{"compound": "Fr4CuSi2O7", "space_group": "No. 2", "method": "r2SCAN", "energy above the ground-state hull [meV/atom]": 0.0, "calculated density [g/cm^3]": 6.11, "E_form (SOC) [eV atom⁻¹]": -2.194}
{"compound": "Pt3FePdNi3", "space_group": "No. 99", "method": "r2SCAN", "total magnetic moment per atom [Bohr magnetons per atom]": 0.89}
{"compound": "Ba3Ge5", "space_group": "No. 63", "method": "r2SCAN", "calculated band gap [eV]": 0.00}
{"compound": "Ca3Pt2Ge3", "space_group": "P21/m", "method": "r2SCAN", "a [Å]": 4.366, "cell length b [Å]": 14.53, "lattice parameter c [Å]": 5.738}
{"compound": "Ca2Co", "space_group": "No. 62", "method": "r2SCAN+rVV10", "mean Bader basin volume V_Bader of Ca [Å^3]": 25.6, "mean Bader basin volume V_Bader of Co [Å^3]": 38.7}
{"compound": "Ag3RuF7", "space_group": "No. 8", "method": "r2SCAN shifted to the HSE06 gap", "calculated blueshift of the absorption onset from the bandgap [eV]": 0.02, "lowest photon energy with direct absorption coefficient α_dir ≥ 10 μm⁻¹ [eV]": 3.51, "direct-transition absorption coefficient α(589 nm) [per μm]": 0.00, "ideal PCE at 0.5 μm absorber thickness (direct transitions only) [%]": 9.4}
{"compound": "Pd2Ag2Zn", "space_group": "No. 139", "method": "PET-OMat-S (machine-learned potential)", "C44 [GPa]": 61.92, "polycrystalline Poisson's ratio ν (Hill average)": 0.342, "longitudinal sound speed in the polycrystalline material [km s⁻¹]": 4.054, "aggregate shear-wave velocity V_S [km s⁻¹]": 1.987, "θ_D from the mean sound velocity [K]": 264.0}
{"compound": "Yb on GaAs(110)", "measured": "Yb on GaAs: Schottky barrier for electrons = 0.67 eV (film, 1e+16 carriers per cm³, MOCVD-grown GaAs, metal deposited in UHV, I-V)", "method": "r2SCAN with HSE06 band edges", "remark": "this method failed a lab check: a barrier's change between two contacts on one III–V crystal; this method failed a lab check: a barrier's change between two nitrides or other such compounds on Si or Ge", "E_c − E_F at the interface [eV]": 0.41, "E_F − E_v at the interface [eV]": 0.82}